{"formula": "C54 TiGe2", "xc": "PET-MAD-S 1.6 (machine-learned potential)", "conventional cell volume (Z = 8) [Å³]": 382.4}
{"formula": "TlBi3", "sg": "No. 166", "xc": "r²SCAN+rVV10", "conventional cell volume (hexagonal axes) [Å³]": 393.8, "number of atoms in the cell": 12, "volume per atom [Å³]": 32.82}
{"formula": "ferroelectric LiTaO3", "xc": "MACE-MPA-0 (machine-learned potential)", "conventional cell volume (hexagonal axes, 30 atoms) [Å³]": 326.0}
{"formula": "AuCdSb", "sg": "No. 216", "xc": "DFT-r2SCAN", "conventional cell volume (Z = 4) [Å³]": 288.1}